Computed values

AgAuZn2 (space group Fm-3m) by r2SCAN meta-GGA => superconducting gap Δ 0.049 meV, London length λ_L 26 nm, coherence length in the superconducting state 4400 nm, electronic specific heat coefficient γ including electron-phonon enhancement 3.2 mJ/(K² mol of formula units), sum of the spin-up and spin-down DOS at the Fermi energy 0.23 per eV per atom, plasma frequency 9.3 eV
tetragonal Ru4Ta3Mg (space group I4/mmm, no. 139) by PBEsol + SOC => superconducting gap Δ 0.056 meV, London length λ_L 69 nm, coherence length in the superconducting state 980 nm, electronic specific heat coefficient γ including electron-phonon enhancement 13 mJ/(K² mol of formula units), sum of the spin-up and spin-down DOS at the Fermi energy 0.50 per eV per atom, plasma frequency 3.4 eV
Pt7Cu (space group Fm-3m) by r2SCAN meta-GGA => superconducting gap Δ 0.084 meV, London length λ_L 32 nm, coherence length in the superconducting state 850 nm, electronic specific heat coefficient γ including electron-phonon enhancement 34 mJ/(K² mol of formula units), sum of the spin-up and spin-down DOS at the Fermi energy 1.24 per eV per atom, plasma frequency 7.3 eV
rhombohedral Rh3La (space group R-3m, no. 166) by r2SCAN meta-GGA => superconducting gap Δ 0.99 meV, relative spread of the superconducting gap 61 %, London length λ_L 77 nm, coherence length in the superconducting state 31 nm, electronic specific heat coefficient γ including electron-phonon enhancement 20 mJ/(K² mol of formula units), sum of the spin-up and spin-down DOS at the Fermi energy 0.99 per eV per atom